DFT results

Zr33.33O66.67 glass, substitutional Rh impurity at the Zr site (Rh_Zr), mean over sites
functional: HSE
remark: this method failed its lab check; a learned potential made the glass
effective correlation energy U (charge 0): 0.78 eV
effective correlation energy U (charge -1): 1.46 eV
effective correlation energy U (charge -2): 0.67 eV

I2Br [C2], +3% uniaxial strain along [010]
functional: rVV10
lowest optical phonon at the zone centre (negative if imaginary): 27.48 cm⁻¹

Mn2CaGe2 [I4/mmm]
functional: r²SCAN
wavelength (dip in reflectance): 400 nm
reflectance (dip in reflectance): 42 %

P2N6H10S [P2_1/c], N vacancy (V_N)
functional: HSE
remark: further charges may be stable
transition level above valence band (+1/-1): 2.75 eV
transition level below conduction band (+1/-1): 2.90 eV